Simulation summary

1. In₄AlAs₅ (Cm, No. 8), ε_biax = -1.5% in the (100) plane: vdW-DF2 calculated electronic band gap 0.0 eV